monoclinic hafnium oxide, complex of a fluorine-on-oxygen substitution and an yttrium-on-hafnium substitution by DFT (r2SCAN) (remark: at or just beyond a band edge in HSE06) -> transition level above valence band (-1/-2) 4.93 eV
junction between InAlP (In content 87.5%) and InAsP (P content 18.75%), pseudomorphic on InP(110) by HSE06 with spin–orbit coupling -> electron barrier from the first layer into the second -0.429 eV, hole barrier from the first layer into the second -0.567 eV, calculated first layer's gap 1.54 eV, calculated second layer's gap 0.541 eV
SrMgPt2Ga2 (P-3m1) by DFT (r2SCAN) -> elastic constant (C11) 171 GPa, elastic constant (C12) 81.7 GPa, elastic constant (C13) 45.0 GPa, elastic constant (C33) 104 GPa, elastic constant (C44) 25.7 GPa, elastic constant (C14) 5.9 GPa
Tm2Cu(SO4)2(TeO3)2 (P-1) by DFT (r2SCAN) -> bulk over shear modulus 1.62, longitudinal sound speed 4.45 km/s, transverse sound speed 2.59 km/s, mean sound speed 2.87 km/s, Debye temperature 364 K, minimum lattice thermal conductivity 0.97 W/(m K)
ordered Sr0.5Ca0.5As (P-62m), T/K = 300 by r2SCAN+rVV10 -> median free path (heat carriers) 42 nm, median speed (heat carriers) 2.5 km/s, median lifetime (heat carriers) 15 ps
In4NP2As (R3m) by hybrid DFT (HSE06) -> volume 23.6 Å³ per atom
zinc sulfide (P3m1), phosphorus-on-sulfur substitution, 1a site (0, 0, 0.09), most favorable growth conditions for the defect by r2SCAN with HSE06 band edges -> formation energy with Fermi level at valence band top (charge +1) 1.13 eV, formation energy with Fermi level at valence band top (charge 0) 1.22 eV, formation energy with Fermi level at valence band top (charge -1) 2.30 eV
Ni3PtGa4 (R3) by DFT (r2SCAN) -> states at the Fermi level per eV per atom of its element (Ni 3d) 0.38, states at the Fermi level per eV per atom of its element (Pt 5d) 0.18, states at the Fermi level per eV per atom of its element (Ga 4s) 0.041, states at the Fermi level per eV per atom of its element (Ga 4p) 0.18